Computed values

- intermetallic CaAuZn₂ [Cmcm]: DFT (r2SCAN) volume of the conventional unit cell 310.4 Å³, number of atoms in the cell 16